Computed values

[rev-vdW-DF2] RuCoNi6Si8 (Pm), Al substituting for Si (site 7 of 8), 1 in 16: density of states within about 0.4 eV of the Fermi level = 0.288 states/eV per atom
[r2SCAN+D3(BJ)+SOC] La2Y2GePTe2 (P2/m): density of states within about 0.4 eV of the Fermi level = 0.294 states/eV per atom
[BEEF-vdW] D019 Ti3In (P63/mmc), Hf_Ti, 1/18 substitution: density of states within about 0.4 eV of the Fermi level = 1.301 states/eV per atom
[r2SCAN+SOC] Al5Si (P31m), Ge substituting for Si, 1 in 12: density of states within about 0.4 eV of the Fermi level = 0.400 states/eV per atom
[GGA-PBEsol] ZrTi2N (Cmmm), V_Ti^×, cell size N_atoms = 36: density of states within about 0.4 eV of the Fermi level = 0.741 states/eV per atom
[r2SCAN+D3(BJ)-ATM] Zr3V2C5 (C2/m), v_C^× (next to 1 V and 5 Zr), cell size N_atoms = 30: density of states within about 0.4 eV of the Fermi level = 0.367 states/eV per atom
[GGA-PBEsol] MgNbFe2 (Fm-3m): density of states within about 0.4 eV of the Fermi level = 1.033 states/eV per atom, spin polarisation near the Fermi level = -39.17 %, largest spin moment on one atom = 0.446 μB, highest zone-centre vibration of the computed cell = 360.9 cm⁻¹
[OFR2] cubic Laves phase YbIr2: density of states within about 0.4 eV of the Fermi level = 0.883 states/eV per atom
[GGA-PBEsol] Y2Ni8SiGe (Immm), +1% (001) biaxial strain: density of states within about 0.4 eV of the Fermi level = 0.650 states/eV per atom, energy relative to the unstrained cell = 2.468 meV/atom, mean in-plane stress, positive in tension = 2.892 GPa
[WC] HfTiIr2 (P4/mmm), (1+1) SL: density of states within about 0.4 eV of the Fermi level = 0.885 states/eV per atom
[HSE03] Mo7Cr (R-3m), W_Cr, 1/4 substitution: density of states within about 0.4 eV of the Fermi level = 0.519 states/eV per atom
[DFT-LDA] MgHfTi2C (P4/mmm), V_Ti^×, cell size N_atoms = 30: density of states within about 0.4 eV of the Fermi level = 0.750 states/eV per atom
[HISS] V11Co (Immm), -1.2% [001] uniaxial strain: density of states within about 0.4 eV of the Fermi level = 0.899 states/eV per atom
[r2SCAN+D3(BJ)] SrRu2Si2 (I4/mmm): density of states within about 0.4 eV of the Fermi level = 0.368 states/eV per atom
[r2SCAN meta-GGA] VW2TiSi8 (P4/mmm): density of states within about 0.4 eV of the Fermi level = 0.286 states/eV per atom
[r2SCAN meta-GGA] LaFe3Ge2 (P63/mmc), In_Ge, 1/12 substitution: density of states within about 0.4 eV of the Fermi level = 0.642 states/eV per atom, spin polarisation near the Fermi level = -29.18 %, net spin moment of the cell = 42.97 μB, largest spin moment on one atom = 2.858 μB
[HSE06 hybrid DFT] Ti2NbMoSe8 (Cm), +0.5% biaxial strain in the (100) plane: density of states within about 0.4 eV of the Fermi level = 0.185 states/eV per atom, spin polarisation near the Fermi level = 12.25 %, largest spin moment on one atom = 0.512 μB
[r2SCAN meta-GGA] Pt2Ni2CuRu3 (Fmmm): density of states within about 0.4 eV of the Fermi level = 1.354 states/eV per atom, highest zone-centre vibration of the computed cell = 263.3 cm⁻¹, energy of mixing from PtNiCu2 and PtNiRu2 in the P4/mmm structure = 46.61 meV/atom
[HSE06+D3(BJ)] Mo2Re2S5TeSe2 (Pm): density of states within about 0.4 eV of the Fermi level = 0.309 states/eV per atom, energy of mixing from Mo2Re2S5Te3 and Mo2Re2S5Se3 in the Pm structure = 12.77 meV/atom